Simulation summary

SevenNet-0 (machine-learned potential) predicts that NaZnHF2 in Pmmm has a volume of the conventional unit cell (Z = 1) of 57.22 Å³ and a volume per atom of 11.44 Å³.

r²SCAN+rVV10 gives Rb2NaSbCl6 in Fm-3m a unit cell volume of 1184 Å³ and a number of formula units Z of 4.

r2SCAN predicts that CrMnP (chromium manganese phosphide) in Pnma has a volume of the conventional unit cell (12 atoms) of 143.5 Å³ and a volume per atom of 11.96 Å³.

r2SCAN predicts that HfTa2Al2 intermetallic in P4/mbm has a unit cell volume (10 atoms) of 176.1 Å³ and a volume per atom of 17.61 Å³.

r²SCAN+D4 gives ZnSiO2(OH)2 in Pc a volume of the unit cell (Z = 2) of 157.4 Å³ and a volume per atom of 9.840 Å³.

PET-OMAD-S (machine-learned potential) predicts that PtSn2 intermetallic in P21/c has a cell volume V (Z = 4) of 270.6 Å³.

r2SCAN gives BaFeCu2As2 (barium iron copper arsenide) in Cmcm a unit cell volume (24 atoms) of 474.2 Å³.

PBE gives CrTiMoN3 (chromium titanium molybdenum nitride) in P3m1 a unit cell volume of 57.08 Å³, a number of atoms in the cell of 6 and a volume per atom of 9.514 Å³.

PET-MAD-S 1.6 (machine-learned potential) gives CoPdNi2Si4 (cobalt palladium nickel silicide) in Pm a volume of the unit cell (Z = 1) of 100.1 Å³.

PBE gives stephanite (Ag5SbS4) a unit cell volume (Z = 4) of 893.2 Å³.

HSE06+D3 predicts that InGeTe3 in R-3 has a conventional cell volume (hexagonal axes) of 962.9 Å³, a number of formula units Z of 6 and a volume per atom of 32.10 Å³.

MS-PBEl gives Ag2CuPSe4 in I-4 a unit-cell volume of 377.3 Å³ and a number of atoms in the cell of 16.

r2SCAN gives kotulskite (PdTe) a unit-cell volume of 87.04 Å³, a number of atoms in the cell of 4 and a volume per atom of 21.76 Å³.

r2SCAN gives LuTiTaO6 (lutetium titanium tantalum oxide) in P21/c a unit cell volume (Z = 4) of 412.9 Å³.

LDA gives TbB2 (terbium boride) in P6/mmm a conventional cell volume (Z = 1) of 34.98 Å³ and a volume per atom of 11.66 Å³.

r2SCAN predicts that ScZrAl2 intermetallic in Pmmm has a conventional cell volume of 77.12 Å³ and a number of atoms in the cell of 4.

r2SCAN gives BaMn2Al9 intermetallic in P6/mmm a unit-cell volume of 225.1 Å³ and a number of atoms in the cell of 12.

PET-OMAD-S (machine-learned potential) predicts that YZnGa2 in P4/nmm has a unit cell volume (Z = 2) of 154.6 Å³.

PET-MAD-S 1.6 (machine-learned potential) gives RuPSe in P21/c a conventional cell volume of 197.6 Å³ and a number of atoms in the cell of 12.

PBE0 gives euclase (BeAlSiO4(OH)) a unit cell volume (Z = 4) of 312.1 Å³.

r2SCAN predicts that CaMgPb2P4 (calcium magnesium lead phosphide) in Ama2 has a conventional cell volume (32 atoms) of 928.7 Å³ and a volume per atom of 29.02 Å³.

PBEsol gives MgCd3SeTe3 in R3m a unit cell volume (hexagonal axes) of 773.6 Å³ and a number of formula units Z of 3.

r²SCAN+rVV10 predicts that C11H11IN2O2 in P-1 has a unit cell volume of 551.9 Å³ and a number of atoms in the cell of 54.

r2SCAN predicts that Ce3Pr4PmN8 in R-3m has a cell volume (hexagonal axes, 48 atoms) of 814.6 Å³ and a volume per atom of 16.97 Å³.